First-principles data

NHS2O4Cl2 in P21/c, no. 14 | r²SCAN+rVV10 | hole effective mass at 4° from the a axis 3.2 mₑ | mh* along b 38 mₑ
Ti6MoCo5 in Cmmm, no. 65, (0 1 0) face, 12.5 Å thick | MACE-MPA-0 (machine-learned potential) | surface energy γ 2.07 J/m^2
U3ZrSb5 in P63/mcm, no. 193 | r²SCAN+rVV10 | occupied Sb 5s band center relative to the Fermi level -9.62 eV | per-atom electron population of the occupied Sb(5p) states 3.3 | occupied Sb 5p band center relative to the Fermi level -2.96 eV
a-Si27.5B12.4O33.1N27 | r²SCAN+rVV10 (remark: a learned potential made the glass) | constant-volume specific heat (harmonic approximation, 100 K) 0.222 kJ/(kg K) | constant-volume specific heat (harmonic approximation, 150 K) 0.377 kJ/(kg K) | constant-volume specific heat (harmonic approximation, 200 K) 0.517 kJ/(kg K) | constant-volume specific heat (harmonic approximation, 250 K) 0.640 kJ/(kg K) | constant-volume specific heat (harmonic approximation, 300 K) 0.747 kJ/(kg K) | constant-volume specific heat (harmonic approximation, 400 K) 0.912 kJ/(kg K)